| Compound | Symmetry | Method | Remark | Result |
|---|---|---|---|---|
| potassium tetrachromate | Pc | r2SCAN+U | - | conventional cell volume 602.7 Å³; number of formula units Z 2 |
| Al1 Mo4 Nb2 Ti1 | C2/m | hybrid DFT (HSE06) | - | conventional cell volume (Z = 2) 254.2 Å³ |
| C3 Cr2 La2 | C2/m | GAM | - | conventional cell volume (14 atoms) 214.2 Å³ |
| PtMg | P213 | DFT (PBEsol) | - | conventional cell volume 127.1 Å³; number of atoms in the cell 8; volume per atom 15.89 Å³ |
| BaHgSe2 | Pmc21 | optB88-vdW | - | conventional cell volume (16 atoms) 506.4 Å³ |
| Co2 Mn1 Ni3 | Amm2 | DFT (r2SCAN) | doubtful | conventional cell volume (12 atoms) 133.4 Å³; volume per atom 11.12 Å³ |
| Ge1 Os1 | P2₁3 | DFT (LDA) | - | conventional cell volume 116.1 Å³; number of atoms in the cell 8; volume per atom 14.51 Å³ |
| Hf5Zr3N8O4 | Imm2 | DFT (r2SCAN) | - | conventional cell volume 699.1 Å³; number of atoms in the cell 40 |
| Br5 Ca1 Cl1 Sb1 Tl1 | P1 | DFT (r2SCAN) | - | conventional cell volume 328.4 Å³; number of atoms in the cell 9 |
| Nb1 O6 Ru1 Sr2 | I4/m | DFT (r2SCAN) | - | conventional cell volume 251.2 Å³; number of formula units Z 2; volume per atom 12.56 Å³ |
| InAlAsP | Cm | DFT (PBEsol) | - | conventional cell volume (24 atoms) 576.8 Å³ |
| AlSb | Cm | PET-MAD-S 1.6 (machine-learned potential) | - | conventional cell volume (12 atoms) 304.1 Å³ |
| ScGaO3 | R3c | SevenNet-0 (machine-learned potential) | - | conventional cell volume (hexagonal axes) 329.4 Å³; number of atoms in the cell 30 |
| F10 Pb3 Zr1 | Pmmm | DFT (PBE) | - | conventional cell volume 204.2 Å³; number of atoms in the cell 14 |
| CdZnO2 | I41/amd | MACE-MPA-0 (machine-learned potential) | - | conventional cell volume 191.3 Å³; number of formula units Z 4; volume per atom 11.95 Å³ |
| CoNb8O9 | Pmmm | DFT (r2SCAN) | - | conventional cell volume (18 atoms) 220.7 Å³; volume per atom 12.26 Å³ |